Computed values

Calculations on Heusler Au2InLu with r²SCAN yield a unit-cell volume (16 atoms) of 324.3 Å³ and a volume per atom of 20.27 Å³.
With r2SCAN+D4, we obtain for AsGeSi4 (space group R-3m) a unit cell volume (hexagonal axes, 36 atoms) of 724.0 Å³.
Calculations on I4TlY (space group C2/c) with r²SCAN yield a unit cell volume of 1119 Å³ and a number of formula units Z of 4.
Calculations on Cu2LiY2 (space group P4/mbm) with r²SCAN yield a unit cell volume (10 atoms) of 213.4 Å³.
With r²SCAN, we obtain for O6PaRe (space group Fd-3m) a cell volume of 960.0 Å³ and a number of formula units Z of 8.
With r2SCAN+D4, we obtain for cubic NO2 (space group Im-3) a unit cell volume of 455.8 Å³ and a number of atoms in the cell of 36.
With r²SCAN, we obtain for O6Ti2Zr (space group I-42d) a volume of the unit cell (Z = 8) of 808.6 Å³ and a volume per atom of 11.23 Å³.
With r²SCAN, we obtain for fergusonite yttrium tantalate (space group C2/c) a unit cell volume of 295.2 Å³, a number of formula units Z of 4 and a volume per atom of 12.30 Å³.
With GGA-PBEsol, we obtain for LuV (space group R-3m) (remark: not the ground state) a unit-cell volume (hexagonal axes) of 119.0 Å³ and a number of formula units Z of 3.
With GGA-PBEsol, we obtain for Ge6S5SnTe2 (space group Imm2) a cell volume V of 624.3 Å³, a number of formula units Z of 2 and a volume per atom of 22.30 Å³.
Calculations on MnHfF6 (space group Fm-3m) with PET-OMat-S (machine-learned potential) yield a unit cell volume of 568.8 Å³ and a number of atoms in the cell of 32.
Calculations on Ga3La3MgO14Si2 (space group P321) with GGA-PBEsol yield a cell volume V (Z = 1) of 292.8 Å³.
With GGA-PBE, we obtain for AgF2Li (space group P4/mmm) a conventional cell volume (Z = 1) of 55.04 Å³.
With SCAN, we obtain for AgZnIn (space group F-43m) a volume of the unit cell (Z = 4) of 246.5 Å³.
With r²SCAN, we obtain for Ba2Bi2In2P (space group C2/m) a volume of the unit cell (14 atoms) of 468.1 Å³.
With MACE-MPA-0 (machine-learned potential), we obtain for Pb5Se2Te5Zn2 (space group R3m) a cell volume (hexagonal axes, 42 atoms) of 1341 Å³.